* MgCdZn$_2$O$_4$ (#99): rev-vdW-DF2 conventional cell volume 107.0 Å³, number of formula units Z 1, volume per atom 13.37 Å³
* MnFe$_2$O$_2$F$_4$ (#136): r2SCAN+U+rVV10 unit-cell volume 205.6 Å³, number of atoms in the cell 18
* ZnSnO$_2$ (#99): revPBE+D3 unit cell volume 66.13 Å³, number of atoms in the cell 4
* TaRh$_2$Ga (#123): PET-MAD-S 1.6 (machine-learned potential) conventional cell volume 58.36 Å³, number of formula units Z 1
* TlAuPSe$_2$S (#12): r2SCAN+rVV10 volume of the unit cell 607.9 Å³, number of formula units Z 4, volume per atom 25.33 Å³
* K2CaTa2O7 (I4/mmm): SevenNet-0 (machine-learned potential) volume of the conventional unit cell (24 atoms) 350.3 Å³
* MgSnCl$_6$ (#149): HSE06 hybrid DFT volume of the unit cell (8 atoms) 188.2 Å³, volume per atom 23.52 Å³
* Na4Co7O16 (P21): r2SCAN meta-GGA volume of the unit cell (54 atoms) 581.5 Å³
* PbNb2S6 (P-31m): HSE06 hybrid DFT volume of the conventional unit cell (9 atoms) 216.5 Å³, volume per atom 24.05 Å³
* Cd$_2$Ge (#225): HISS volume of the conventional unit cell (12 atoms) 276.9 Å³
* C$_{12}$H$_{16}$O$_2$ (#2): r2SCAN+rVV10 cell volume V 471.6 Å³, number of formula units Z 2, volume per atom 7.860 Å³
* CdSn2As2 (R-3m): r2SCAN+rVV10 unit cell volume (hexagonal axes) 363.6 Å³, number of formula units Z 3
* rhombohedral perovskite KNbO$_3$: rSCAN unit-cell volume (hexagonal axes) 194.1 Å³, number of atoms in the cell 15, volume per atom 12.94 Å³
* LaTaNbGe$_2$ (#119): r2SCAN meta-GGA cell volume 208.0 Å³, number of formula units Z 2
* GeS$_2$ (#72): r2SCAN meta-GGA cell volume V (12 atoms) 339.8 Å³, volume per atom 28.32 Å³
* PuMg2 (Fd-3m): r2SCAN meta-GGA unit cell volume (24 atoms) 625.9 Å³
* Ru$_6$GaSn (#187): DFT (PBEsol) volume of the conventional unit cell (8 atoms) 114.0 Å³
* rutile MgF2 (P42/mnm): DFT (PBEsol) unit cell volume 65.37 Å³, number of atoms in the cell 6
* ThCdTl2 (P4/mmm): r2SCAN meta-GGA volume of the conventional unit cell 107.7 Å³, number of atoms in the cell 4
* Mg$_2$Sc$_2$Hf (#139): DFT (PBEsol) conventional cell volume (10 atoms) 224.8 Å³
* BiScTeO$_6$ (#163): r2SCAN+rVV10 cell volume V 240.8 Å³, number of formula units Z 2
* TiWN (P31m): MACE-MPA-0 (machine-learned potential) unit cell volume (9 atoms) 109.8 Å³
* ottemannite Sn$_2$S$_3$: DFT (PBE) unit-cell volume (Z = 4) 510.4 Å³
* MnCoIrSi (P21/m): r2SCAN meta-GGA unit cell volume 98.96 Å³, number of formula units Z 2